With DFT-r2SCAN, we obtain for La2YAgS5 (space group Cmc21, orthorhombic) a c_v at 298 K of 0.330 J g⁻¹ K⁻¹.
Calculations on ZnMnAl4Se8 (space group P-4, tetragonal) with r2SCAN+rVV10 yield a c_v at 298 K of 0.369 J g⁻¹ K⁻¹.
With DFT-r2SCAN, we obtain for calcium carbonate-IIIb (space group P-1, triclinic) a c_v at 298 K of 0.795 J g⁻¹ K⁻¹.
Calculations on nitric acid monohydrate (space group Pna21, orthorhombic) with r2SCAN+rVV10 yield a c_v at 298 K of 1.11 J g⁻¹ K⁻¹.
Calculations on MnNbO3 (space group P-1, triclinic) with r2SCAN+U yield a c_v at 298 K of 0.500 J g⁻¹ K⁻¹.
Calculations on MgAl2SiN4 (space group I-42m, tetragonal) with DFT-r2SCAN yield a c_v at 298 K of 0.734 J g⁻¹ K⁻¹.
Calculations on CH3KN2O (space group Pbca, orthorhombic) with r2SCAN+rVV10 yield a c_v at 298 K of 0.980 J g⁻¹ K⁻¹.
With DFT-r2SCAN, we obtain for ordered Ga0.75Al0.25P (space group P-43m, cubic) a c_v at 298 K of 0.475 J g⁻¹ K⁻¹.
With r2SCAN+rVV10, we obtain for Rb2TeSe2 (space group Cmc21, orthorhombic) a c_v at 298 K of 0.268 J g⁻¹ K⁻¹.
Calculations on lanthanum indate (space group P63cm, hexagonal) with DFT-r2SCAN yield a c_v at 298 K of 0.344 J g⁻¹ K⁻¹.
Calculations on Sr2Al2GeO7 (space group P21, monoclinic) with DFT-r2SCAN yield a c_v at 298 K of 0.524 J g⁻¹ K⁻¹.
Calculations on La2CuInS5 (space group Cmc21, orthorhombic) with DFT-r2SCAN yield a c_v at 298 K of 0.340 J g⁻¹ K⁻¹.
Calculations on potassium neodymium tungstate (space group C2/m, monoclinic) with DFT-r2SCAN yield a c_v at 298 K of 0.334 J g⁻¹ K⁻¹.
With r2SCAN+rVV10, we obtain for BiInSe3 (space group R3m) a c_v at 298 K of 0.216 J g⁻¹ K⁻¹.
With DFT-r2SCAN, we obtain for Sr2ZnAsN (space group P21/m, monoclinic) a c_v at 298 K of 0.347 J g⁻¹ K⁻¹.
With DFT-r2SCAN, we obtain for YGaTeO6 (space group P-31c, trigonal) a c_v at 298 K of 0.431 J g⁻¹ K⁻¹.
Calculations on vacancy-ordered double perovskite Cs2SnBr6 (space group Fm-3m) with r2SCAN+rVV10 yield a c_v at 298 K of 0.254 J g⁻¹ K⁻¹.
With DFT-r2SCAN, we obtain for cubic YOF (space group F-43m) a c_v at 298 K of 0.498 J g⁻¹ K⁻¹.
Calculations on half-Heusler ZrNiGe (space group F-43m, cubic) with DFT-r2SCAN yield a c_v at 298 K of 0.311 J g⁻¹ K⁻¹.
Calculations on AgPN2 (space group I-42d, tetragonal) with DFT-r2SCAN yield a c_v at 298 K of 0.395 J g⁻¹ K⁻¹.
With r2SCAN+U, we obtain for Mn2Al4Si5O18 (space group Cccm) a c_v at 298 K of 0.713 J g⁻¹ K⁻¹.
Calculations on La2ScAlS6 (space group P21/c, monoclinic) with DFT-r2SCAN yield a c_v at 298 K of 0.420 J g⁻¹ K⁻¹.
Calculations on MgHgS2 (space group P-4m2) with DFT-r2SCAN yield a c_v at 298 K of 0.314 J g⁻¹ K⁻¹.
With r2SCAN+U+rVV10, we obtain for MnTiF6·6H2O (space group R-3, rhombohedral) a c_v at 298 K of 1.19 J g⁻¹ K⁻¹.